Pd₆BiO₈ (space group Fm3̄m, No. 225), neutral palladium-site vacancy, 30-atom cell / r2SCAN / average outward breathing displacement of the defect's nearest neighbours: 0.136 Å / maximum host-atom displacement: 0.149 Å
calcium heptafluorotantalate (space group P2₁/m, No. 11) / r²SCAN shifted to the HSE06 gap / refractive index along the b axis at 589 nm: 1.58 / refractive index along the a axis at 589 nm: 1.58 / index of refraction at 589 nm for light polarized perpendicular to the ab-plane: 1.59
LaInB₁₂ (space group Fm3̄m, No. 225) / r2SCAN / formation energy from the elements: -0.2 eV per atom
SrZnF₄ (space group I4₁/a, No. 88), interstitial zinc / r²SCAN with HSE06 band edges (remark: further charges may be stable) / transition level (0/2+) above E_v: 5.38 eV / transition level (0/2+) below E_c: 2.22 eV
GaIBr (space group C2/m, No. 12) / LDA / formation energy from the elements: -0.9 eV per atom
K2PbSe2O8 (space group R-3m) / r2SCAN / mean high-frequency relative permittivity: 3.079 / orientationally averaged refractive index in the long-wavelength limit: 1.755 / Δn (n_e − n_o): -0.100
CaScNpO₆ (space group P3̄1c, No. 163) / r2SCAN / energy separation ΔE to the next valence band: 0.07 eV
Tb₄GaSbS₉ (space group Aea2, No. 41) / r2SCAN (remark: 4f levels left out) / calculated bandgap: 2.6 eV; vs lab value: band gap = 2.44 eV (orthorhombic)
NaIr₃B₂ (space group P6/mmm, No. 191) / r2SCAN / average net Bader charge per Na atom: 0.83 e / average net Bader charge per Ir atom: -0.35 e / average net Bader charge per B atom: 0.11 e
Fe₂Co₄Ge₂C (space group I4/mmm, No. 139) / HSE06 / calculated bandgap: 0.0 eV
IrPd₅ (space group Cmmm, No. 65) / r2SCAN / iridium site moment: 0.51 μB
SrTiO₂(TeO₃) (space group P2₁, No. 4) / r2SCAN / formation energy from the elements: -2.5 eV per atom
BaRu2BiP (space group I4mm) / r2SCAN / compression modulus: 70 GPa
BaScSe₂F (space group P4/mmm, No. 123) / r2SCAN / absolute value of the nuclear quadrupole coupling constant of scandium: 10.0 MHz / highest NQR transition frequency for Sc: 2.15 MHz / EFG V_zz (Se): 5.33 ×10²¹ V/m² / asymmetry parameter of the electric field gradient at Se: 0.85 / EFG V_zz (F): 5.91 ×10²¹ V/m² / asymmetry parameter of the electric field gradient at F: 0.00
BaTe₄O₉ (space group C2/c, No. 15), oxygen-site fluorine, site 8f at 0.01 0.5 0.06 / HSE06 (remark: further charges may be stable) / transition level (-/+) above E_v: 2.77 eV / transition level (-/+) below E_c: 1.53 eV
Ca₄Si₂O₇F₂ (space group P2₁/c, No. 14), calcium-site dysprosium, site 4e at 0.03 0.08 0.32 / r²SCAN with HSE06 band edges (remark: 4f levels left out) / donor level (0/+) above E_v: 5.59 eV / donor level (0/+) below E_c: 0.86 eV / acceptor level (-/0) above E_v: 5.75 eV / acceptor level (-/0) below E_c: 0.70 eV
a-B₀.₅₃Mg₀.₄₇O₀.₇₄₂N₀.₃₄₉ / r²SCAN+rVV10 (remark: a learned potential made the glass) / harmonic specific heat at 100 K: 0.299 kJ/(kg K) / harmonic specific heat at 150 K: 0.494 kJ/(kg K) / harmonic specific heat at 200 K: 0.658 kJ/(kg K) / harmonic specific heat at 250 K: 0.794 kJ/(kg K) / harmonic specific heat at 300 K: 0.905 kJ/(kg K) / harmonic specific heat at 400 K: 1.07 kJ/(kg K)
La₂Pd₄GeSb₃ (space group P4̄m2, No. 115) / r2SCAN / EFG V_zz (La): 1.47 ×10²¹ V/m² / asymmetry parameter of the electric field gradient at La: 0.70 / absolute value of the nuclear quadrupole coupling constant of lanthanum: 7.35 MHz / highest NQR transition frequency for La: 1.49 MHz / EFG V_zz (Ge): -10.4 ×10²¹ V/m² / asymmetry parameter of the electric field gradient at Ge: 0.00
amorphous 62.5Al₂O₃·37.5P₂O₅ / r²SCAN+rVV10 (remark: a learned potential made the glass; this method failed its lab check; its conductivities tend to be low) / κ_AF(300 K): 0.912 W/m-K / thermal diffusivity (300 K): 0.454 mm²/s
2H delafossite silver aluminium oxide / r2SCAN / 298 K rms displacement ⟨u_c²⟩^(1/2) of silver atoms: 0.062 Å / r.m.s. amplitude of thermal vibration of Ag transverse to the c-axis at T = 298 K: 0.083 Å / 298 K rms displacement ⟨u_c²⟩^(1/2) of aluminum atoms: 0.066 Å / r.m.s. amplitude of thermal vibration of Al transverse to the c-axis at T = 298 K: 0.059 Å / 298 K rms displacement ⟨u_c²⟩^(1/2) of oxygen atoms: 0.065 Å / r.m.s. amplitude of thermal vibration of O transverse to the c-axis at T = 298 K: 0.067 Å
Be₂CdSe₃ (space group Cc, No. 9) / r2SCAN / volume per atom: 20 A^3/atom
amorphous As37Ga23S40 / r²SCAN with HSE06's shift (remark: a learned potential made the glass) / real part of the refractive index at 1550 nm: 2.844
CuNi₃O₄ (space group I4/mcm, No. 140) / r²SCANh / maximum atomic magnetic moment μ_max: 1.66 μB / saturation magnetization: 0.00 T / FM stabilisation energy against the most favourable competing order: -91 meV per magnetic atom
(101) AgCuGa₂Se₄ surface (space group I4̄, No. 82), top layer Se, then Ga, from the bulk band edges / HSE06 / CBM depth below vacuum: 4.6 eV
Nb₂CSe₂ (space group R3̄m, No. 166), 2D slab, 3 layers / r²SCAN+rVV10 (remark: doubtful) / cleavage energy E_cl: 0.5 J/m²
La₂TiRh₃P₄ (space group P4̄m2, No. 115) / r2SCAN / formation energy from the elements: -1.3 eV per atom
RuRhAs (space group F4̄3m, No. 216) / a learned potential, on a structure that the potential relaxed and DFT didn't / MLIP-relaxed volume (no DFT relaxation): 15.24 A^3/atom / MLIP formation energy (MLIP-relaxed structure, no DFT relaxation): -0.198 eV per atom / energy relative to competing phases from a machine-learning potential, on a geometry optimized with the potential but not with DFT: 169 meV atom⁻¹
HfZrSn₄ (space group Amm2, No. 38) / r2SCAN / density of states at the Fermi level: 0.29 per eV per atom
Sr₂NiGe₃ (space group Pmm2, No. 25) / r2SCAN / shear modulus: 38.0 GPa / E-modulus: 93.8 GPa / lateral contraction ratio ν: 0.24 / volumetric mass density: 5.30 g/cm³ / modulus of hydrostatic compression: 57.6 GPa / universal anisotropy index A^U: 0.35
ScPd5Al4 (space group P4/mmm) / r2SCAN / R(450 nm): 30 % / R(550 nm): 50 % / R(633 nm): 67 % / R(650 nm): 70 %
CuNi₂O₄ (space group Fd3̄m, No. 227) / r2SCAN / volume per atom: 10 A^3/atom
Y₃Ag₄Si₄ (space group Immm, No. 71) / r2SCAN / EFG V_zz (Ag): -3.83 ×10²¹ V/m² / asymmetry parameter of the electric field gradient at Ag: 0.26